## Mg3Pd4Cu (space group R-3m)
r2SCAN results
remark: elastically unstable
C11: 177 GPa
C12: 104 GPa
C13: 72.0 GPa
C33: 210 GPa
C44: 11.6 GPa
C14: -42.3 GPa

## 87R-silicon carbide (space group R3m, no. 160), (11-20) in-plane biaxial strain of -2.4%
HSE06 results
calculated bandgap energy: 2.57 eV
experiment: unstrained SiC (hexagonal, P63mc): band gap = 2.99 eV (indirect)

## CoLiNa<sub>3</sub>O<sub>6</sub>Te (space group C2, no. 5)
r2SCAN+U results
size of the spin moment per cobalt atom with spin-orbit interaction included: 2.62 μ_B
net μ<sub>spin</sub> (SOC): 3.00 μB per formula unit

## AgGaSnTe<sub>4</sub> (space group I-4, no. 82)
r2SCAN + spin-orbit coupling results
remark: The undoped crystal's own electrons and holes change the coefficient by 10 μV/K or more up to 10¹⁹ per cm³ at 900 K, and the second set's often at heavier doping and lower temperature too. Those values hang on the gap, and on giving electrons and holes the same relaxation time. r2SCAN usually makes a gap too narrow. HSE06 gives these bands a gap of 0.96 eV
intrinsic thermopower at 300 K with a scattering rate proportional to the density of states: 536 μV K⁻¹
intrinsic thermopower at 600 K with a scattering rate proportional to the density of states: 96 μV K⁻¹
intrinsic thermopower at 900 K with a scattering rate proportional to the density of states: -3 μV K⁻¹

## As<sub>3</sub>Ga<sub>5</sub>N<sub>2</sub> (space group I-4m2, no. 119)
PBEsol results
average volume per atom: 17.4 Å3/atom

## C<sub>2</sub>CuTh<sub>2</sub> (space group I4/mmm, no. 139)
r2SCAN results
formation energy from the elements: -0.38 eV per atom

## Ba4SrCa3 (space group Pmn21)
r2SCAN results
d ln M/d ln V: -0.14
incompressibility K: 11.1 GPa

## ullmannite-type PdSbTe
r2SCAN results
net spin moment: 0.00 μB/atom

## GePd<sub>2</sub>Sr (space group Pmmn, no. 59)
r2SCAN results
average volume per atom: 21.9 Å3/atom

## YMoO3 (space group Pnma)
r2SCAN+U results
remark: without scattering by spins
a-axis lattice thermal conductivity κ<sub>lat</sub> at 300 K (r2SCAN+U, phonon BTE): 2.25 W/(m K)
lattice thermal conductivity along the b axis at 300 K (BTE, r2SCAN+U): 2.06 W/(m K)
c-axis lattice thermal conductivity at 300 K from the Boltzmann transport equation with r2SCAN+U: 1.67 W/(m K)
largest eigenvalue of κ<sub>lat</sub> (r2SCAN+U, phonon BTE, T = 300 K): 2.25 W/(m K)
average lattice thermal conductivity of the isotopically pure crystal at 300 K (BTE, r2SCAN+U): 2.00 W/(m K)

## KLiCdS2 (space group I-4m2)
LDA results
remark: without LO-TO splitting
highest optical phonon frequency at Γ: 385 cm-1

## RhSbY<sub>4</sub> (space group P2<sub>1</sub>/m, no. 11)
r2SCAN results
CIELAB lightness: 71
color coordinate a*: 2
CIELAB b*: -2
CIELAB chroma C*: 2

## Sc6GeS4 (space group Cmcm)
r2SCAN results
B<sub>0</sub>: 97 GPa

## AgLaOSe (space group P4/nmm, no. 129)
r2SCAN results
wavenumber of the highest-lying longitudinal polar phonon: 524 cm-1

## AgLaSn<sub>2</sub> (space group Cmcm, no. 63)
r2SCAN results
optical reflectivity R at 450 nm: 54 %
optical reflectivity R at 550 nm: 55 %
optical reflectivity R at 633 nm: 52 %
optical reflectivity R at 650 nm: 52 %

## F<sub>5</sub>HPu (space group C2/c, no. 15)
HSE06 results
calculated smallest valence-to-conduction band separation at the same k-point: 3.94 eV